DFT results

monoclinic La4CSeS2 [P2/m, No. 10] by PET-MAD-S 1.6 (machine-learned potential) -> softest optical mode frequency at q = 0 (negative if unstable) 65.75 1/cm
monoclinic La4SbAs2Se [P2/m, No. 10] by r2SCAN+rVV10 -> PDOS(E_F) of selenium 4p orbitals per eV per atom of Se 0.042
hexagonal Sc3Sn [P6_3/mmc, No. 194] by hybrid DFT (HSE06) (remark: doubtful: the k-mesh, or the interpolation on it, may be too coarse) -> density of electronic states g(E) within roughly 0.2 eV on either side of the Fermi level 1.180 states/eV per atom
tetragonal Y2RuRh [P4/mmm, No. 123] by DFT (r2SCAN) -> resistivity–mean free path product along the worst axis 12.2 ×10⁻¹⁶ Ω m²
orthorhombic Rb2MnTe2 [Ibam, No. 72], (130) face, top layer Rb, then half a layer of Te and RbTe by r2SCAN+rVV10 -> depth of empty surface states below the conduction band minimum 0.12 eV, half the trace of the surface stress tensor (tensile positive) 0.1 N/m
orthorhombic Y2HfSe5 [Pnma, No. 62] by r2SCAN shifted to the HSE06 gap -> calculated onset–gap separation (E_onset − E_gap) 0.42 eV, direct absorption onset at α = 10 μm⁻¹ 2.76 eV, direct contribution to the absorption coefficient at 589 nm 1.3 per μm, maximum theoretical PV efficiency for a 0.5-micrometer-thick absorber (direct absorption only) 18.7 %
tetragonal Sc3Ni2Cu [P4/mmm, No. 123] by DFT (r2SCAN) -> PDOS(E_F) of scandium 3d orbitals per eV per atom of Sc 0.64, PDOS(E_F) of nickel 3d orbitals per eV per atom of Ni 0.43, PDOS(E_F) of copper 3d orbitals per eV per atom of Cu 0.12
Ba3Fe2HfO8 [P-3m1] by r2SCAN+U -> calculated E_g^dir 3.21 eV, calculated band gap including spin-orbit coupling 3.05 eV
IrO2 [P42/mnm] by r2SCAN+D3(BJ) -> c-axis resistivity scaling figure of merit (ρ_0λ) 16.02 10⁻¹⁶ Ω m²
monoclinic Sr4PdAg [C2/c, No. 15] by DFT (r2SCAN) -> calculated energy gap 0.00 eV
orthorhombic Sc2ZnSb [Amm2, No. 38] by DFT (r2SCAN) -> bare intraband plasma frequency ħω_p 3.25 eV, lowest bare plasma energy over all polarisations 2.50 eV, lowest-energy plasmon 14.76 eV, total solar absorptance of an opaque surface 54 %, daylight transmission at 10 nm thickness 34 %, hyperbolic bandwidth 0.00 eV
tetragonal Pd5GaP [P4/mmm, No. 123] by DFT (r2SCAN) -> incompressibility 181 GPa
Sc3InN(110) grown on ZnAs(010) by r2SCAN+rVV10 -> shortest film–substrate distance 2.11 angstrom, interfacial dipole energy -1.40 eV
triclinic Cr2RuSe4 [P-1, No. 2] by DFT (r2SCAN) -> hole effective mass m_h* at 13° from the (001) normal 0.55 m_e, hole mass 13° off [1−10] 1.6 m_e, [110] hole mass 6.6 m_e
trigonal LiCaYBr6 [P-31c, No. 163], V_Li center by r2SCAN+rVV10 with HSE06 band edges (remark: further charges may be stable) -> (0/−1) CTL above the VBM 1.28 eV, (0/−1) CTL below the CBM 3.94 eV
tetragonal HgGe5Si2As2 [I-4m2, No. 119] by DFT (r2SCAN) -> incompressibility 69 GPa
tetragonal Sr2PdAg3In4 [P-4m2, No. 115] by DFT (r2SCAN) -> per-atom electron population of the occupied In(5p) states 2.5, DOS-weighted average of E − E_F over occupied In 5p states -2.28 eV
tetragonal FeGa [P4/mmm, No. 123], (101) face by DFT (r2SCAN) -> work function Φ 4.62 eV
LaEu2TaO6 [C2/m] by DFT (r2SCAN) -> volume 15.0 Å3/atom
hexagonal BaCuAs [P6_3/mmc, No. 194], valence-band holes by r2SCAN + spin-orbit coupling (remark: The undoped crystal's own electrons and holes change the coefficient by 10 μV/K or more up to 10²⁰ per cm³ at 300 K, up to 10²⁰ at 600 K and up to 10²⁰ at 900 K, and the second set's often at heavier doping and lower temperature too. Those values, of which some even have their sign reversed, hang on the overlap, and on giving electrons and holes the same relaxation time. r2SCAN can close a real gap. HSE06 gives these bands a gap of 0.10 eV) -> S at carrier concentration 1e+18 cm⁻³ and T = 600 K 4 μV K⁻¹, S at carrier concentration 1e+20 cm⁻³ and T = 600 K 30 μV K⁻¹, S at carrier concentration 1e+21 cm⁻³ and T = 600 K 46 μV K⁻¹
monoclinic Y2NiGa [P2_1/m, No. 11] by DFT (r2SCAN) -> mass per unit volume 5.82 g/cm3, signed distance to the hull of all other phases (positive above) 43 meV/atom, cohesive energy 4.46 eV per atom, N(E_F) 0.68 per eV per atom
SrCaPd2Al4Si2 [C2], +2.4% biaxial strain in the (100) plane, other dimensions held by PET-OMat-S (machine-learned potential) -> strain energy 12.32 meV/atom, mean in-plane stress (negative in compression) 4.035 GPa
rhombohedral Rb2Mg(CO3)2 [R-3m, No. 166] by r2SCAN + spin-orbit coupling -> energy separation of the spin-split valence bands 0.00 meV, k-linear spin-splitting coefficient of the valence band 0.00 eV Å, SOC-induced conduction-band spin splitting 0.00 meV, conduction-band spin-splitting coefficient α 0.00 eV Å
Ca2CoNbO6 [P21/c] by r2SCAN+U -> Ca RMS displacement per axis at 298 K 0.081 angstrom, Co RMS displacement per axis at 298 K 0.049 angstrom, Nb RMS displacement per axis at 298 K 0.053 angstrom, O RMS displacement per axis at 298 K 0.074 angstrom
tetragonal MgIrSn [P4/nmm, No. 129] by DFT (r2SCAN) -> DOS at E_F with SOC 0.40 per eV per atom
tetragonal LiCuGa2Te4 [I-4, No. 82] by r2SCAN+rVV10 shifted to the HSE06 gap -> ordinary-ray index of refraction at a wavelength of 589 nm 3.50, real part of the refractive index for E ∥ c at 589 nm 3.45
PtRhF6 [P-1], at 600 K by DFT (r2SCAN) -> frequency below which phonons contribute 50% of κ_L in 100 nm grains 71 1/cm, frequency below which phonons contribute 90% of κ_L in 100 nm grains 179 1/cm
monoclinic Cs2Al2P2S [C2/m, No. 12], (001) plane strained biaxially by +1% by hybrid DFT (HSE06) -> softest optical mode frequency at q = 0 (negative if unstable) 49.46 1/cm
monoclinic InCrCl4 [C2/c, No. 15] by r2SCAN + spin-orbit coupling -> MCA constant 0.0018 MJ/m³, MCA energy 0.0017 meV per magnetic atom, spin contribution to the magnetization 0.22 T
AgInAl4Te8 [C2], (001) surface, ending in half a plane of Te over Te and AgAl, from the bulk band edges by hybrid DFT (HSE06) -> VBM depth below vacuum 6.12 eV
tetragonal Y2TiFeSi2 [P-4m2, No. 115] by DFT (r2SCAN) -> ΔE_f -0.66 eV per atom
1L-MoO3/1L-HfNBr by r2SCAN+rVV10 (remark: unreliable, as it has next to no gap) -> binding energy E_b 9.76 meV/Å^2, van der Waals gap 3.05 angstrom